formula & symmetry & functional & formation energy from the elements [eV/atom] \\
\hline
ScSbSe3 & Fddd & r2SCAN+rVV10 & -1.09 \\
Ge3C & P-6m2 & DFT-PBEsol & 0.58 \\
C12H6N18ORb2 & C2/c & r2SCAN+rVV10 & -0.12 \\
C20H18N4 & P-1 & r2SCAN+rVV10 & 0.02 \\